- VO (P63/mmc), temperature: 300, grain: 20: DFT-r2SCAN four-phonon scattering fraction for heat-carrying modes at 300 K from the Boltzmann transport equation with r2SCAN 3.7 %, phonon mean free path at which the normalized cumulative κ_L reaches 0.5 (BTE with r2SCAN, T = 300 K) 115.8 nm